DFT results

When RbHS·H2O in Cmc21 is calculated with rev-vdW-DF2, the formation energy is -0.92 eV per atom. We ran anisotropic Eliashberg theory in PBEsol on AsSTh in P4/nmm and found that its superconducting temperature by anisotropic Eliashberg theory is 0.4 K.